DFT results

When the 193Ir Mössbauer effect in cubic K2LiIrF6 [Fm-3m, cubic] is calculated with r2SCAN meta-GGA, the isomer shift at Ir nuclei with respect to a metallic Ir absorber is -3.02 mm/s and the quadrupole splitting (QS) at the Ir site is 0.00 mm/s. When the 193Ir Mössbauer effect in cubic SrMg3Ir [Pm-3m, cubic] is calculated with r2SCAN meta-GGA, the isomer shift at Ir nuclei with respect to a metallic Ir absorber is 0.94 mm/s and the quadrupole splitting (QS) at the Ir site is 0.00 mm/s. We ran r2SCAN meta-GGA on the 193Ir Mössbauer spectrum of TaIrSn [F-43m] and found that its isomer shift at Ir nuclei with respect to a metallic Ir absorber is 1.12 mm/s and its quadrupole splitting (QS) at the Ir site is 0.00 mm/s. We ran r2SCAN meta-GGA on the 193Ir Mössbauer effect in orthorhombic La5IrAu2N [Cmc2_1, orthorhombic] and found that its isomer shift at Ir nuclei with respect to a metallic Ir absorber is 3.80 mm/s. We ran r2SCAN meta-GGA on the 193Ir Mössbauer effect in orthorhombic V6MoIr [Amm2, orthorhombic] and found that its isomer shift at Ir nuclei with respect to a metallic Ir absorber is 2.08 mm/s. When the 193Ir Mössbauer effect in tetragonal NiIrZn [I4mm, tetragonal] is calculated with r2SCAN meta-GGA, the isomer shift at Ir nuclei with respect to a metallic Ir absorber is 0.19 mm/s. We ran r2SCAN meta-GGA on the 193Ir Mössbauer effect in orthorhombic NiIrO4 [Cmmm, orthorhombic] and found that its isomer shift at Ir nuclei with respect to a metallic Ir absorber is 0.70 mm/s. We ran r2SCAN meta-GGA on the 193Ir Mössbauer spectrum of Ni3Ir [Pmm2] and found that its isomer shift at Ir nuclei with respect to a metallic Ir absorber is 1.00 mm/s. We ran r2SCAN meta-GGA on the 193Ir Mössbauer effect in trigonal Ir2In3 [P-3m1, trigonal] and found that its isomer shift at Ir nuclei with respect to a metallic Ir absorber is -0.92 mm/s. We ran r2SCAN meta-GGA on the 193Ir Mössbauer spectrum of GaSnIrS2 [Cm] and found that its isomer shift at Ir nuclei with respect to a metallic Ir absorber is -0.73 mm/s. When the 193Ir Mössbauer effect in orthorhombic Ti6IrPd5 [Immm, orthorhombic] is calculated with r2SCAN meta-GGA, the isomer shift at Ir nuclei with respect to a metallic Ir absorber is 1.62 mm/s. We ran r2SCAN meta-GGA on the 193Ir Mössbauer effect in triclinic CuCoIrO6 [P-1, triclinic] and found that its isomer shift at Ir nuclei with respect to a metallic Ir absorber is 0.94 mm/s. We ran r2SCAN meta-GGA on the 193Ir Mössbauer spectrum of HfNiIrGa [I-4m2] and found that its isomer shift at Ir nuclei with respect to a metallic Ir absorber is 0.54 mm/s. We ran r2SCAN meta-GGA on the 193Ir Mössbauer effect in monoclinic Ba4IrAg3 [Pm, monoclinic] and found that its isomer shift at Ir nuclei with respect to a metallic Ir absorber is 1.69 mm/s. We ran r2SCAN meta-GGA on the 193Ir Mössbauer spectrum of CrIr3 [P63/mmc] and found that its isomer shift at Ir nuclei with respect to a metallic Ir absorber is 0.64 mm/s. We ran r2SCAN meta-GGA on the 193Ir Mössbauer effect in monoclinic Tl2CaIrO6 [P2_1/c, monoclinic] and found that its isomer shift at Ir nuclei with respect to a metallic Ir absorber is -0.12 mm/s.